DFT results

Crystal & Symmetry & System & Functional & Result & observed \\
\hline
F5Lu3O2 & No. 62 & - & r2SCAN & Lu 5d orbital occupancy per atom 1.1; VBM-referenced center of mass of the occupied Lu 5d partial DOS -3.34 eV; Lu 4f orbital occupancy per atom 14; VBM-referenced center of mass of the occupied Lu 4f partial DOS -1.61 eV; O 2p orbital occupancy per atom 4.9; VBM-referenced center of mass of the occupied O 2p partial DOS -1.42 eV & - \\
Cl4Cs3K & No. 65 & neutral Cs vacancy (site 1 of 2), supercell size: 32 atoms & r2SCAN & cell spin magnetic moment 1 μ_B; max. atomic spin moment ms 0.103 μ_B & - \\
AsCeOV & No. 129 & - & r2SCAN & principal component of the electric field gradient at the vanadium site 1.52 ×10²¹ V/m²; EFG asymmetry parameter η at the V site 0.62; abs(CQ) for V 1.92 MHz; highest pure quadrupole resonance frequency of vanadium 0.394 MHz; principal component of the electric field gradient at the arsenic site -3.08 ×10²¹ V/m²; EFG asymmetry parameter η at the As site 0.36 & - \\
α-zinc borate phosphate & - & - & r2SCAN & modulus of rigidity 37.8 GPa; elastic modulus 101 GPa; Poisson's ratio (μ) 0.34; crystal density 4.42 g/cc; modulus of hydrostatic compression 103 GPa; universal anisotropy index (5G_V/GR + KV/KR − 6) 1.3 & density = 4.442 g/cm³ (monoclinic, calculated from X-ray cell) \\